Simulation summary

formula  space group  method  result
NaAlSe₂O₈  C2/m  SevenNet-0 (machine-learned potential)  unit cell volume (24 atoms) 325.5 Å³; volume per atom 13.56 Å³
SrAg₆Si₂  P4/mmm  DFT-r2SCAN  unit-cell volume (Z = 1) 170.8 Å³; volume per atom 18.98 Å³
Hf₂Pt₂TlSb  I4̄2d  DFT-r2SCAN  unit cell volume 516.8 Å³; number of formula units Z 4
Sc₂Ni₁₂P₇  P6̄  DFT-PBEsol  volume of the conventional unit cell (21 atoms) 242.8 Å³
K2AuMnF6  Fm-3m  DFT-PBEsol  cell volume (40 atoms) 630.3 Å³
Mn₃Nb(PO₄)₆  R3  DFT-r2SCAN  cell volume (hexagonal axes, 102 atoms) 1266 Å³
Sc₂TiO  P6₃/mmc  BEEF-vdW  conventional cell volume 128.8 Å³; number of formula units Z 2
Al₅InGa₂Sb₄As₄  P1  SevenNet-l3i5+D3(BJ) (machine-learned potential)  volume of the unit cell 429.7 Å³; number of formula units Z 1
NiAl₂  P6̄2m  LAK  unit-cell volume 119.8 Å³; number of atoms in the cell 9
Pb₂ZrTiO₆  Fm3̄m  DFT-PBEsol  unit-cell volume (40 atoms) 522.9 Å³
Ta₂Ru  P3̄m1  WC  volume of the unit cell (6 atoms) 96.91 Å³
Fe₂Pd₅Ni₃  C2/m  MACE-MPA-0 (machine-learned potential)  unit-cell volume 271.4 Å³; number of formula units Z 2
BaSrUNiO₆  F4̄3m  DFT-PBEsol  unit-cell volume 547.5 Å³; number of formula units Z 4; volume per atom 13.69 Å³
Li₂CdSiTe₃Se  Cm  PET-OMAD-S (machine-learned potential)  volume of the conventional unit cell 447.0 Å³; number of formula units Z 2; volume per atom 27.94 Å³
Y2C3  I-43d  DFT-r2SCAN  unit-cell volume (Z = 8) 560.1 Å³
InB7N8  Pmm2  DFT (LDA)  volume of the conventional unit cell 159.8 Å³; number of atoms in the cell 16